Calculated properties

Formula	Space group	Theory	Result
MgAg2Zn	Fm-3m	r2SCAN	unit cell volume 264.8 Å³; number of formula units Z 4
CrLaO6Te	P-31c, trigonal	MACE-MPA-0 (machine-learned potential)	unit cell volume (18 atoms) 246.8 Å³
Cd2PbPtSr	I4mm, tetragonal	MACE-MPA-0 (machine-learned potential)	unit cell volume (Z = 2) 266.9 Å³
NaTl	Fd-3m	r2SCAN+SOC	unit cell volume (16 atoms) 414.2 Å³